According to PBEsol+DMFT, D019 Ir$_{3}$Mo has an electronic heat capacity coefficient of 7.028 mJ/(mol K²).
At the r2SCAN level, cubic Ni$_{4}$CuSe$_{8}$ in F$\bar{4}$3m shows an energy above the convex hull of 12 meV per atom, a crystal binding energy relative to isolated atoms of 3.61 eV atom⁻¹, an electronic density of states at the Fermi level N(E$_{F}$) of 0.57 per eV per atom, a γ$_{band}$ of 17.6 mJ/(mol K²) and a ρ of 6.20 g cm⁻³.